Calculated properties

| Compound | Space group | System | Method | Remark | Result |
|---|---|---|---|---|---|
| trigonal ZnHfN2 | #156 | - | r²SCANh | - | theoretical Eg (direct) 3.67 eV; mass per unit volume 9.39 g/cc; E_hull (compound itself excluded from the hull) -73 meV atom⁻¹ |
| monoclinic Rh2PtGe4 | #12 | - | r²SCAN | - | 450 nm reflectance 48 %; 550 nm reflectance 50 %; 633 nm reflectance 52 %; 650 nm reflectance 52 % |
| tetragonal TaNbMn2Ni4 | #123 | +0.5% uniaxial strain parallel to [001] | r²SCAN | - | magnetic moment per atom 0.70 μB/atom |
| rhombohedral Pt2AgZn | #166 | - | r²SCAN | - | real part of the relative permittivity at 633 nm -7.1; ε″(633 nm) 13 |
| orthorhombic Hf3Pd2N | #65 | - | r²SCAN | - | imaginary part of the interband dielectric function at 3 eV 12; imaginary part of the interband dielectric function at 5 eV 8.6 |
| C13H9BrF5N | Pc | - | r²SCAN+rVV10 | - | Br 4p orbital occupancy per atom 5.7; barycentre of the filled part of the Br 4p band referenced to the valence band edge Ev -0.23 eV; F 2p orbital occupancy per atom 5.2; barycentre of the filled part of the F 2p band referenced to the valence band edge Ev -6.36 eV |
| orthorhombic PtSnSe | #29 | - | r²SCAN | - | electron effective mass for density of states calculations 0.44 m₀; NC (300 K) 7.4e+18 per cm³; energy of the next conduction band above the lowest one 0.26 eV; mh 0.38 m₀; effective hole mass for density of states calculations 1.2 m₀; effective density of states at the valence band edge at 300 K 3.2e+19 per cm³ |
| LiIn2NpCl6 | C2/m | - | r²SCAN+U | - | magnetisation μ0M 0.17 T |
| monoclinic BaZr2F10 | #15 | conduction electrons | HSE06 with spin–orbit coupling | - | 900 K Seebeck coefficient when doped to 1e+18 carriers per cubic centimeter -764 μV/K; 900 K Seebeck coefficient when doped to 1e+19 carriers per cubic centimeter -565 μV/K; 900 K Seebeck coefficient when doped to 1e+20 carriers per cubic centimeter -367 μV/K; 900 K Seebeck coefficient when doped to 1e+21 carriers per cubic centimeter -168 μV/K |
| monoclinic Li2BaCdSb2 | #12 | - | AM05 | doubtful: the cell is unstable against strain in DFT | B0 33 GPa |
| orthorhombic BaBi2O5 | #63 | - | r²SCAN | has imaginary modes | most imaginary phonon frequency -452 cm^-1 |
| monoclinic Al4SnO8 | #12 | - | LDA | doubtful: it includes the strain energy of another functional's geometry | formation enthalpy -2.97 eV/atom |